Calculations on ZnS(110) [F-43m] covered by LiH(100) [Fm-3m] with r2SCAN+rVV10 yield an ideal work of separation of 0.58 J/m², a shortest film–substrate distance of 1.72 Å and an interface dipole barrier of -1.81 eV.
Calculations on NbRh6In5 in Cmmm with r2SCAN meta-GGA yield a CIELAB lightness L* of 79, a CIELAB a* (+ red, − green) of -1, a b* value of 1 and a C* (CIELAB color) of 2.
With r2SCAN+rVV10, we obtain for AuScTe2 in P21/c a 5d orbital population per Au atom (occupied states) of 9.7, a band center ε_5d − E_VBM of occupied Au states of -4.81 eV, a 3d orbital population per Sc atom (occupied states) of 1.8, a band center ε_3d − E_VBM of occupied Sc states of -2.35 eV, a 5s orbital population per Te atom (occupied states) of 1.9 and a band center ε_5s − E_VBM of occupied Te states of -11.08 eV.
Calculations on HfTiAsB in P63mc with PET-MAD-S 1.6 (machine-learned potential) yield a bulk modulus K of 148 GPa.